1. La3AuC in P21/m: r2SCAN nearest-neighbour La–C distance 2.55 Å, nearest-neighbour La–Au distance 3.11 Å
2. monoclinic ZrSc2Te4 in #12: r2SCAN+rVV10 nearest-neighbour Sc–Te distance 2.89 Å, nearest-neighbour Zr–Te distance 2.90 Å
3. monoclinic PaCs3F8 in #15: r2SCAN nearest-neighbour Pa–F distance 2.21 Å, nearest-neighbour Cs–F distance 2.94 Å
4. C11H8N3NiS4 in P-1: r2SCAN+rVV10 nearest-neighbour N–H distance 1.03 Å, nearest-neighbour C–H distance 1.08 Å, nearest-neighbour C–N distance 1.16 Å, closest C–C contact distance 1.37 Å, nearest-neighbour C–S distance 1.69 Å, nearest-neighbour Ni–S distance 2.13 Å